Calculated properties

Ca5InSn4 (space group P4/mmm), 119Sn Mössbauer spectrum / r2SCAN / site-averaged isomer shift δ_IS (CaSnO3 or SnO2 reference) 2.18 mm/s
La2AgZn3Sn4 (space group P-4m2), 119Sn Mössbauer spectrum / r2SCAN / site-averaged isomer shift δ_IS (CaSnO3 or SnO2 reference) 1.94 mm/s
CuInSn2Se5 (space group Cmc21), 119Sn Mössbauer spectrum / r²SCAN+rVV10 / site-averaged isomer shift δ_IS (CaSnO3 or SnO2 reference) 2.80 mm/s
CoAu2Sn4 (space group C2/m), 119Sn Mössbauer spectrum / r2SCAN / site-averaged isomer shift δ_IS (CaSnO3 or SnO2 reference) 2.16 mm/s
BaSn2O3 (space group Pca21), 119Sn Mössbauer spectrum / r²SCAN+rVV10 / site-averaged isomer shift δ_IS (CaSnO3 or SnO2 reference) 2.36 mm/s
YNiSn4 (space group Cmmm), 119Sn Mössbauer spectrum / r2SCAN / site-averaged isomer shift δ_IS (CaSnO3 or SnO2 reference) 2.07 mm/s
Sr3Ag4Sn4 (space group Immm), 119Sn Mössbauer spectrum / r2SCAN / site-averaged isomer shift δ_IS (CaSnO3 or SnO2 reference) 1.99 mm/s
SnP3O9 (space group P312), 119Sn Mössbauer spectrum / r2SCAN / site-averaged isomer shift δ_IS (CaSnO3 or SnO2 reference) 2.18 mm/s
Hf2CoSn2 (space group C2/m), 119Sn Mössbauer spectrum / r2SCAN / site-averaged isomer shift δ_IS (CaSnO3 or SnO2 reference) 1.63 mm/s
Sr2GaSn3 (space group Cm), 119Sn Mössbauer spectrum / r2SCAN / site-averaged isomer shift δ_IS (CaSnO3 or SnO2 reference) 2.18 mm/s